Simulation summary

At the r2SCAN+U level, NiBiSbO₆ [P4₂nm, No. 102] shows a phonon free energy at 50 K of 68 meV/atom, a phonon free energy at 100 K of 66 meV/atom, a phonon free energy at 200 K of 58 meV/atom, a phonon free energy at 298 K of 42 meV/atom, a phonon free energy at 600 K of -42 meV/atom and a phonon free energy at 1000 K of -209 meV/atom. At the r2SCAN+rVV10 shifted to the HSE06 gap level, ScHBrCl [P63mc] shows an ordinary refractive index at 589 nm of 2.33 and a refractive index n in the crystallographic c direction at λ = 589 nm of 2.16.